r2SCAN meta-GGA run on antiperovskite Ho₃InN finished: unscreened plasma energy of the conduction electrons = 3.31 eV, first (lowest) plasmon energy = 0.75 eV, onset of interband transitions = 1.14 eV, extent of the optically clear region above the plasmon energy = 0.38 eV, opaque-surface solar absorptance α_sol = 52 %, daylight transmission at 10 nm thickness = 19 %
r²SCAN+rVV10 run on Ac₂HgO₂S₂ in P3̄m1 finished: EFG tensor eigenvalue Vzz for S = 15.5 ×10²¹ V/m², quadrupole asymmetry parameter for sulfur = 0.00, abs(CQ) for S = 25.9 MHz, highest S NQR frequency = 13.0 MHz
r²SCAN+rVV10 run on NiAl(110) [Pm3̄m]/BaTiO₃(110) [P4mm] stack finished: shortest nearest-neighbour distance across the interface = 1.80 Å, interface dipole (ID) = 1.19 eV
r²SCAN+rVV10 run on InGaP₂(100) [P4̄m2] [zincblende (110)]/Al₂TiO₅(010) [Cmcm] stack finished: ideal work of separation (W_sep) = 0.42 J/m^2, shortest nearest-neighbour distance across the interface = 1.70 Å, interface dipole (ID) = 0.12 eV
HSE06 hybrid DFT run on Pd₃Cu₅ in Cmmm, neutral Cu monovacancy (V_Cu) (site 2 of 3), 32-atom host supercell, Cu-rich regime (remark: doubtful: it includes the strain energy of another functional's geometry) finished: formation enthalpy = 1.25 eV
r²SCAN with HSE06 band edges run on RhGa/BAs(001) contact (remark: this method failed its lab check) finished: Schottky barrier height for electrons = 1.66 eV, Schottky barrier height for holes = 0.10 eV
r2SCAN meta-GGA run on Sc₂Ti₄Zn₃N₃ in C2/c finished: Sc 3d PDOS at EF (states/eV/Sc atom) = 0.44, Ti 3d PDOS at EF (states/eV/Ti atom) = 0.58, Zn 3d PDOS at EF (states/eV/Zn atom) = 0.011, N 2p PDOS at EF (states/eV/N atom) = 0.058
DFT (PBEsol) run on SnPb₅C₄Ge₂ in P1 finished: DOS near EF (about ±0.4 eV) = 0.201 states/eV per atom, highest zone-center phonon frequency of the computed cell = 525.8 cm⁻¹, alloy formation enthalpy from the Imm2 parent compounds Pb₃C₂Ge and Sn₃C₂Ge = 1.765 meV/atom
r2SCAN meta-GGA run on MgRh₃Zn₂ in P4/mmm finished: electronic density of states at the Fermi level N(EF) = 0.48 per eV per atom
r2SCAN meta-GGA run on KCuO₂, (100) surface slab, ~9 Å thick, outermost K replaced by Rb finished: electron affinity = 2.68 eV
r²SCAN+rVV10 run on BaPd₂Te₄ in P2₁/m finished: energy above the ground-state hull = 81 meV/atom, energy of cohesion = 3.80 eV per atom, ρ_calc = 6.62 g/cm³, formation energy with SOC = -0.770 eV per atom
r2SCAN meta-GGA run on LaNi₂Si₂ in I4/mmm finished: n(Si 3p) per atom summed over filled states = 3.0, normalized first moment of the occupied Si 3p projected density of states about EF = -3.21 eV